DFT results

LDA run on VMo3S2Se6 in Pm, monoclinic finished: cell volume V (12 atoms) = 224.2 Å³